DFT results

Crystal	Symmetry	Theory	Result
Ac(SeO3)Cl	Pnma	r²SCAN	unit cell volume 545.3 Å³; number of atoms in the cell 24
Hf2CN	Fd-3m	r²SCAN	unit cell volume (Z = 16) 771.8 Å³